First-principles data

Q: What does HSE06 hybrid DFT give for the (110) surface plane of ZrCrCuS4 (Imma, orthorhombic) (a half layer of Cu termination above S, from the bulk band edges)?
A: The surface ionization energy is 5.85 eV.

Task: estimate the r2SCAN+U+rVV10 result for NaCrBr4 (C2/m).
Answer: magnetisation 0.22 T

Task: estimate the r2SCAN meta-GGA result for phosphorus nitride imide (P2/c, monoclinic).
Answer: highest polar longitudinal frequency 3495 cm-1

Q: What does r2SCAN with spin–orbit coupling give for V2MnS4 (C2/m, monoclinic)?
A: The orbital moments (spins along b, V) is -0.018 μB.

Q: What does r2SCAN+rVV10 shifted to the HSE06 gap give for ZnIn2SnAs4 (I-42m)?
A: The computed onset above band gap is 0.07 eV, the onset of direct absorption at 10 per μm is 1.97 eV, the direct absorption at 589 nm is 13 per μm and the efficiency of an ideal solar cell 0.5 μm thick by direct absorption is 16.2 %.

Task: estimate the PBE0 result for Ca15EuO32 (I4/mmm, tetragonal).
Answer: formation energy -1.90 eV per atom

Q: What does r2SCAN meta-GGA give for ZnAuLaGe2 (I-4m2, tetragonal)?
A: The plasma frequency is 3.67 eV, the rms Fermi velocity is 6.43 ×10⁵ m/s, the resistivity times mean free path is 25.5 ×10⁻¹⁶ Ω m², the lowest plasma frequency is 3.19 eV, the highest plasma frequency is 3.89 eV and the resistivity times mean free path along best axis is 23.6 ×10⁻¹⁶ Ω m².

Task: estimate the r2SCAN meta-GGA result for Co45Fe28Sc5B22 glass (at.%) (remark: a learned potential made the glass).
Answer: harmonic heat capacity (500 K) 0.501 J/(g K) and harmonic heat capacity (600 K) 0.510 J/(g K)

Task: estimate the r2SCAN meta-GGA result for Ag6InGa8 (R-3).
Answer: volume 18.3 Å³ per atom

Q: What does r2SCAN meta-GGA give for GaMgTlF6 (Imma, orthorhombic)?
A: The field gradient Vzz (Ga) is 4.37 ×10²¹ V/m², the field gradient's asymmetry (Ga) is 0.21, the quadrupole coupling size (Ga) is 18.1 MHz and the highest NQR line (Ga) is 9.10 MHz.

Q: What does HSE06 hybrid DFT give for AcBiCd2O6 (R3)?
A: The computed least direct gap is 2.27 eV, the computed band gap with spin-orbit coupling is 2.14 eV and the computed least direct gap with spin-orbit coupling is 2.28 eV.

Task: estimate the r2SCAN+rVV10 result for C16H16Cl4N2O6U (P-1).
Answer: elastic constant (C45) -3.2 GPa, elastic constant (C46) -1.4 GPa and elastic constant (C56) -1.5 GPa

Task: estimate the r2SCAN+rVV10 result for NdTlTe2 (R-3m, rhombohedral) (remark: 4f levels left out).
Answer: computed band gap 0.71 eV

Task: estimate the r2SCAN with HSE06 band edges result for N incorporated on the O sublattice (NO) in zinc orthosilicate-III (Pnma, orthorhombic) (crystallographic site 4c, frac. coords. [0.06, 0.25, 0.24]).
Answer: transition level above valence band (+1/0) 0.17 eV, transition level below conduction band (+1/0) 4.53 eV, transition level above valence band (0/-1) 3.04 eV and transition level below conduction band (0/-1) 1.67 eV

Q: What does r2SCAN+D3(BJ) give for TaK3Se3S (Cm, monoclinic)?
A: The volume is 31.7 Å³ per atom.

Task: estimate the r2SCAN meta-GGA result for Sc2AsSe (P63/mmc, hexagonal).
Answer: plasma energy (a) 4.2 eV and plasma energy (c) 2.0 eV

Q: What does r2SCAN with spin–orbit coupling give for electrons in ZnBa2Sb2 (Ibam, orthorhombic) (remark: The undoped crystal's own electrons and holes change the coefficient by 10 μV/K or more up to 10¹⁹ per cm³ at 600 K and up to 10²⁰ at 900 K, and the second set's often at heavier doping and lower temperature too. Those values, of which some even have their sign reversed, hang on the gap, and on giving electrons and holes the same relaxation time. r2SCAN usually makes a gap too narrow. HSE06 gives these bands a gap of 0.58 eV)?
A: The highest power factor over relaxation time (with a coefficient of at least 100 microvolt per K, 600 K) is 23 ×10¹⁰ W/(m K² s).

Q: What does r2SCAN meta-GGA give for Cr2CoTl2Se6 (C2/m, monoclinic)?
A: The net magnetic moment is 0.48 μB per atom.

Q: What does HSE06 hybrid DFT give for PbLi2Rb3Cl9 (P-3m1, trigonal)?
A: The computed least direct gap is 1.50 eV, the computed band gap with spin-orbit coupling is 1.51 eV and the computed least direct gap with spin-orbit coupling is 1.53 eV.

Q: What does r2SCAN+rVV10 give for Hf4LaSe8 (R-3m, rhombohedral)?
A: The states at the Fermi level is 0.31 per eV per atom.

Q: What does r2SCAN meta-GGA give for TlNaSO4 (P31c, trigonal)?
A: The field gradient Vzz (S) is 0.45 ×10²¹ V/m², the field gradient's asymmetry (S) is 0.00, the quadrupole coupling size (S) is 0.749 MHz and the highest NQR line (S) is 0.374 MHz.

Q: What does r2SCAN+U give for CaZnNiF6 (P42nm)?
A: The gap slope with pressure is 8.2 meV/GPa, the computed gap slope with log volume is -0.83 eV, the computed least direct gap slope with log volume is -0.62 eV, the log moment slope with log volume is -0.01 and the hydrostatic bulk modulus is 101 GPa.

Task: estimate the r2SCAN with HSE06 band edges result for a H interstitial defect (H_i) in TiZrCa2Si2O10 (P-1, triclinic) (Δμ at the growth limit of lowest defect ΔH_f) (remark: further charges may be stable).
Answer: formation energy with Fermi level in mid gap -0.09 eV

Task: estimate the r2SCAN meta-GGA result for BaVO6P (P21/c, monoclinic) (T = 600 K).
Answer: median free path (heat carriers) 7.9 nm, median speed (heat carriers) 2.4 km/s and median lifetime (heat carriers) 3.2 ps